DFT results

Compound & Symmetry & System & Theory & Result \\
\hline
monoclinic ZrO2 & P21/c & - & r2SCAN & smallest separation between any zirconium atom and another atom 2.056 Å \\
ilmenite-type MgO3Sn & - & - & HSE06+D3 & average volume per atom 11.0 Å³ per atom \\
Ba2N3P & Cmce & - & HSE06 & calculated VBM–CBM gap 2.49 eV \\
B2La3N4 & Immm & Vac(N)^{0} center, at the N-rich extreme & r2SCAN & formation enthalpy 3.21 eV \\